Task: estimate the r2SCAN+rVV10 with HSE06 band edges result for a film of Fm-3m HfO2(111) on P-3m1 La2O3(0001).
Answer: hole barrier from HfO2 into La2O3 -1.34 eV and electron barrier from La2O3 into HfO2 -1.19 eV

Task: estimate the r2SCAN+rVV10 with HSE06 band edges result for P63/mmc BN(0001) on Pmc21 AlGaN2(010) [wurtzite (10-10)].
Answer: hole barrier from BN into AlGaN2 0.35 eV and electron barrier from AlGaN2 into BN 1.47 eV

Task: estimate the r2SCAN+rVV10 with HSE06 band edges result for a film of P6_3/mmc MoTe2(0001) on Pnma SnS(100).
Answer: hole barrier from MoTe2 into SnS -0.355 eV

Q: What does r2SCAN+rVV10 with HSE06 band edges give for a film of P2_1/c XeF4(100) on R-3m MgCN2(11-20)?
A: The hole barrier from XeF4 into MgCN2 is -1.49 eV and the electron barrier from MgCN2 into XeF4 is -1.87 eV.